crystal, symmetry, method, remark, net moment per formula unit [μB]
K3Sm(PO4)2, P2_1/m, r²SCAN0, 4f moments left out, 0.00
calcite-type LuBO3, -, DFT-PBEsol, -, 0.00
LaIr2Al9, P6/mmm, DFT-r2SCAN, -, 0.00
Ba4Mg3CoF16, Cm, DFT-r2SCAN, another spin order may be lower, 3.00
MnAl, Pm-3m, DFT-r2SCAN, another spin order may be lower, 3.31
BaPb7Zr7TcO24, R3, DFT-r2SCAN, the magnetic order is undecided, 3.00
EuFe4Co5Ge4, I4/mcm, PBE+U, another spin order may be lower, 7.39
BaNF, C2/m, DFT-r2SCAN, -, 0.00
HfSi26C27, F-43m, r²SCANh, -, 0.00
Co2Te5, C2/c, DFT-r2SCAN, -, 0.97
NaLiCu2O4, P-1, DFT-r2SCAN, -, 0.00
Mg2CrN3, Cmc2_1, r²SCAN+rVV10, -, 1.00
ilmenite CoTiO3, -, DFT-PBEsol, other calculations of this phase find no net moment, 3.0
TiMnIrRu, P4/nmm, HSE03, another spin order may be lower, 4.29
Cd2TeS, P-4m2, HSE06+D3, -, 0.00
Ti4Mn3Ru, Pmmm, DFT-r2SCAN, doubtful, 2.73